Calculated properties

Compound	Symmetry	Theory	Remark	Magnetic moment per formula unit [μB]
VPtSi	Pnma	DFT-LDA	not the ground state	0.32
TlAgS	P63/mmc	r2SCAN meta-GGA	-	0.00
Al46Cu3Rh6	I4, No. 79	r2SCAN meta-GGA	-	0.00
CoSc2Mg	P4/mmm, No. 123	HSEsol	-	1.08
Ir6Zr2B	Fm-3m, No. 225	r2SCAN meta-GGA	-	0.00
K11Bi5O12	Cm	r²SCAN+rVV10	-	0.00
Sr2InO4H3	R3m, No. 160	r2SCAN meta-GGA	-	0.00
CdZnSb4	P41	r²SCAN+rVV10	-	0.00
Cu3Ti2Zr2	P6/mmm, No. 191	DFT (PBE)	-	0.00
Ga2FeS4	P-42m, No. 111	r2SCAN meta-GGA	not the ground state	4.00
GaCoZn4O7	P63/mmc, No. 194	PBE+U	another spin order may be lower	4.00
HfS2	Pca21, No. 29	r²SCAN+rVV10	-	0.00